Computed values

Calculations on cubic Al2CuPd [Fm-3m] with DFT (PBEsol) yield a wavenumber of the lowest-lying optical phonon at the Brillouin zone centre (negative if imaginary) of 119.5 1/cm, a directionally averaged linear coefficient of thermal expansion (CTE) at 300 K of 14.66 10⁻⁶/K, an overall Grueneisen parameter (T = 300 K) of 2.373, a constant-pressure heat capacity at 300 K of 95.24 J/(mol K) and an absolute entropy at 298.15 K of 127.48 J/(mol K). With r2SCAN meta-GGA, we obtain for CuNbAl2 [P4/mmm] a wavenumber of the lowest-lying optical phonon at the Brillouin zone centre (negative if imaginary) of 146.7 1/cm, a directionally averaged linear coefficient of thermal expansion (CTE) at 300 K of 9.209 10⁻⁶/K, an in-plane (⊥ c) coefficient of linear thermal expansion at 300 K of 9.473 10⁻⁶/K, a linear thermal expansion coefficient parallel to the c axis at 300 K of 8.680 10⁻⁶/K, an overall Grueneisen parameter (T = 300 K) of 1.612 and a constant-pressure heat capacity at 300 K of 91.08 J/(mol K). Calculations on orthorhombic Al2Ga2InP5 [Imm2] with DFT (PBEsol) yield a wavenumber of the lowest-lying optical phonon at the Brillouin zone centre (negative if imaginary) of 66.40 1/cm, an average ε∞ of 9.760, a directionally averaged linear coefficient of thermal expansion (CTE) at 300 K of 3.590 10⁻⁶/K, an overall Grueneisen parameter (T = 300 K) of 0.518, a constant-pressure heat capacity at 300 K of 215.5 J/(mol K) and an absolute entropy at 298.15 K of 258.4 J/(mol K). Calculations on Cd2STe [P3m1] with DFT (PBEsol) yield a wavenumber of the lowest-lying optical phonon at the Brillouin zone centre (negative if imaginary) of 30.22 1/cm, a directionally averaged linear coefficient of thermal expansion (CTE) at 300 K of 4.397 10⁻⁶/K, an in-plane (⊥ c) coefficient of linear thermal expansion at 300 K of 6.626 10⁻⁶/K, a linear thermal expansion coefficient parallel to the c axis at 300 K of -0.060 10⁻⁶/K, an overall Grueneisen parameter (T = 300 K) of 0.472 and a constant-pressure heat capacity at 300 K of 95.64 J/(mol K). With r2SCAN meta-GGA, we obtain for cubic Zr3LuN4 [Pm-3m] a wavenumber of the lowest-lying optical phonon at the Brillouin zone centre (negative if imaginary) of 173.7 1/cm, a directionally averaged linear coefficient of thermal expansion (CTE) at 300 K of 6.578 10⁻⁶/K, an overall Grueneisen parameter (T = 300 K) of 1.789, a constant-pressure heat capacity at 300 K of 162.32 J/(mol K) and an absolute entropy at 298.15 K of 158.64 J/(mol K). With PET-OMAD-S (machine-learned potential), we obtain for tetragonal Ga2SbBi [I-42d] a wavenumber of the lowest-lying optical phonon at the Brillouin zone centre (negative if imaginary) of 37.43 1/cm, a directionally averaged linear coefficient of thermal expansion (CTE) at 300 K of 5.927 10⁻⁶/K, an overall Grueneisen parameter (T = 300 K) of 0.578, a constant-pressure heat capacity at 300 K of 96.44 J/(mol K) and an absolute entropy at 298.15 K of 172.56 J/(mol K). With PET-OMAD-S (machine-learned potential), we obtain for In3AsSb2 [P3m1] a wavenumber of the lowest-lying optical phonon at the Brillouin zone centre (negative if imaginary) of 33.66 1/cm, a directionally averaged linear coefficient of thermal expansion (CTE) at 300 K of 7.127 10⁻⁶/K, an overall Grueneisen parameter (T = 300 K) of 0.776, a constant-pressure heat capacity at 300 K of 145.20 J/(mol K) and an absolute entropy at 298.15 K of 254.94 J/(mol K). Calculations on tetragonal In4P2AsSb [I-4] with DFT (PBEsol) yield a wavenumber of the lowest-lying optical phonon at the Brillouin zone centre (negative if imaginary) of 49.36 1/cm, a directionally averaged linear coefficient of thermal expansion (CTE) at 300 K of 4.419 10⁻⁶/K, an overall Grueneisen parameter (T = 300 K) of 0.544, a constant-pressure heat capacity at 300 K of 187.28 J/(mol K) and an absolute entropy at 298.15 K of 296.72 J/(mol K).